With r²SCAN, we obtain for MgGa2Sn in P4/mmm an absorption cross section per unit volume of a small sphere in water from 400 to 700 nm of 5.0 μm²/μm³ and an absorption cross section per unit volume of a small sphere in water from 700 to 1350 nm of 1.1 μm²/μm³.

With r²SCAN, we obtain for Y3Ni8Al in R3m an absorption cross section per unit volume of a small sphere in water from 400 to 700 nm of 16 μm²/μm³ and an absorption cross section per unit volume of a small sphere in water from 700 to 1350 nm of 4.5 μm²/μm³.

Calculations on LaCo2Si4 in Pnma with r²SCAN yield an absorption cross section per unit volume of a small sphere in water from 400 to 700 nm of 11 μm²/μm³ and an absorption cross section per unit volume of a small sphere in water from 700 to 1350 nm of 3.8 μm²/μm³.

With r²SCAN+rVV10, we obtain for Y2AgSb4 in P-4m2 an absorption cross section per unit volume of a small sphere in water from 400 to 700 nm of 18 μm²/μm³ and an absorption cross section per unit volume of a small sphere in water from 700 to 1350 nm of 6.4 μm²/μm³.

With r²SCAN, we obtain for Dy2InGe2 in P4/mbm an absorption cross section per unit volume of a small sphere in water from 400 to 700 nm of 12 μm²/μm³ and an absorption cross section per unit volume of a small sphere in water from 700 to 1350 nm of 4.5 μm²/μm³.

Calculations on ZrAu6In in Pmm2 with r²SCAN yield an absorption cross section per unit volume of a small sphere in water from 400 to 700 nm of 14 μm²/μm³ and an absorption cross section per unit volume of a small sphere in water from 700 to 1350 nm of 4.5 μm²/μm³.

Calculations on HfZrAuZn in Amm2 with r²SCAN yield an absorption cross section per unit volume of a small sphere in water from 400 to 700 nm of 19 μm²/μm³ and an absorption cross section per unit volume of a small sphere in water from 700 to 1350 nm of 6.2 μm²/μm³.

Calculations on LaAg3 in Pmmn with r²SCAN yield an absorption cross section per unit volume of a small sphere in water from 400 to 700 nm of 31 μm²/μm³ and an absorption cross section per unit volume of a small sphere in water from 700 to 1350 nm of 4.6 μm²/μm³.